First-principles data

* ordered Cs0.25K0.75I in P2/c: r2SCAN+rVV10 energy above hull 21 meV/atom, cohesive energy 2.87 eV/atom, density 3.39 g/cm³, formation energy with spin-orbit coupling -1.685 eV/atom
* CsKLi2Se2 in P4mm: r2SCAN+rVV10 energy above hull 19 meV/atom, cohesive energy 3.12 eV/atom, density 3.55 g/cm³
* RbNa2Np2O7 in I4/mmm: r2SCAN energy above hull 58 meV/atom, cohesive energy 5.38 eV/atom, density 6.59 g/cm³, formation energy with spin-orbit coupling -2.783 eV/atom
* Cs2Li2SiSe4 in P-1: r2SCAN+rVV10 energy above hull 0.0 meV/atom, cohesive energy 3.54 eV/atom, density 3.93 g/cm³
* Nb2MoO6 in P2/c: r2SCAN+U energy above hull 71 meV/atom, density 5.84 g/cm³
* SrYAgF6 in P-31c: r2SCAN energy above hull 129 meV/atom, cohesive energy 5.12 eV/atom, density 4.17 g/cm³
* HfFeIrAl in F-43m: r2SCAN energy above hull 50 meV/atom, cohesive energy 6.15 eV/atom, density 12.98 g/cm³, formation energy with spin-orbit coupling -0.715 eV/atom
* K2La(NO3)5·2H2O in Fdd2: r2SCAN energy above hull 0.0 meV/atom, cohesive energy 4.08 eV/atom, density 2.52 g/cm³